Calculated properties

When SnMgLi2 [Fm-3m] is calculated with r²SCAN, the total magnetic moment is 0.00 μB/formula unit.
When TcI3Cl [C2/m] is calculated with r2SCAN+rVV10, the total spin moment is 0.00 μB/formula unit.
When ZnP2I [P21/c] is calculated with r²SCAN, the net magnetic moment is 0.00 μB per formula unit.
When TaZrLaSrO4N2 [P2_1] is calculated with HSE06, the net moment is 0.00 μB/formula unit.
When RaCl2 [P-3m1] is calculated with PBE, the magnetic moment is 0.00 μB/formula unit.
When Ba2TlO4 [I4/mmm] is calculated with r²SCAN (remark: the magnetic order is undecided), the total spin moment per formula unit is 0.79 μB.
We ran r²SCAN on PdLiO2 [C2/m] and found that its net moment is 0.00 μB/formula unit.
When Nb2S3 [P-6m2] is calculated with r²SCAN, the magnetic moment is 0.00 μB per formula unit.
We ran r2SCAN+rVV10 on Tl2RbBrCl2 [P4/mmm] and found that its magnetic moment is 0.00 μB per formula unit.
We ran AM05 on Fe3Si2 [R-3m] (remark: other calculations of this phase find no net moment) and found that its net magnetic moment is 4.47 μB/formula unit.
We ran HSE03 on NbTiO4 [F222] (remark: another spin order may be lower) and found that its net moment is 0.69 μB/formula unit.
We ran r2SCAN+D4 on MoBr2Cl2 [P2/c] (remark: the magnetic order is undecided) and found that its magnetic moment per formula unit is 2.0 μB.
We ran r2SCAN+U+rVV10 on FeSeF7 [R3c] and found that its total spin moment per formula unit is 0.00 μB.
We ran HSE06 on Pa3LiO8 [Pm-3m] and found that its total spin moment is 0.00 μB/formula unit.
When MnCN2 [P6_3/mmc] is calculated with MS2 (remark: not the ground state), the magnetic moment is 5.0 μB/formula unit.
When Co3Nb2Ge [P6_3/mmc] is calculated with PBE, the magnetic moment is 0.00 μB per formula unit.
We ran r²SCAN on B5H9 [I4mm] and found that its magnetic moment is 0.00 μB/formula unit.
We ran r2SCAN+U on Na2CuInF7 [Pnma] and found that its total magnetic moment is 0.00 μB/formula unit.
We ran r²SCAN on VSrHO2 [P4/mmm] and found that its net moment per formula unit is 0.00 μB.
When Mo13S25 [Pmma] is calculated with r2SCAN+D4, the total magnetic moment per formula unit is 0.00 Bohr magnetons.
When TbSH [P4/nmm] is calculated with WC (remark: another spin order may be lower), the total spin moment is 5.99 μB per formula unit.
When GaCuI4 [I-4] is calculated with r2SCAN+rVV10, the magnetic moment is 0.00 μB/formula unit.
When Mn3Si8B48 [Pm] is calculated with r²SCAN (remark: the magnetic order is undecided), the total magnetic moment per formula unit is 4.55 Bohr magnetons.
We ran r²SCAN on In4GeS4 [Pa-3] and found that its net moment per formula unit is 0.00 μB.
When VSr3O5 [P4/nmm] is calculated with r2SCAN+U (remark: the magnetic order is undecided), the magnetic moment is 0.00 μB/formula unit.
When Mn13Si3 [P4mm] is calculated with r²SCAN (remark: the magnetic order is undecided), the net moment per formula unit is 0.00 μB.
We ran r2SCAN+rVV10 on olivine Fe2SiSe4 and found that its total magnetic moment is 0.00 μB/formula unit.
We ran LDA on PbMn7 [Fm-3m] (remark: another spin order may be lower) and found that its total spin moment is 24.26 μB per formula unit.
We ran r²SCAN on rock salt NaF and found that its total spin moment is 0.00 μB/formula unit.
We ran r2SCAN+rVV10 on Cr2ZnHgO8 [Pm] and found that its magnetic moment is 0.00 μB per formula unit.
We ran HSE06 on Th3SrCN3 [R3m] and found that its net magnetic moment is 0.00 μB/formula unit.
When RuNi2Ga [P4/mmm] is calculated with LDA (remark: doubtful), the total magnetic moment per formula unit is 0.00 μB.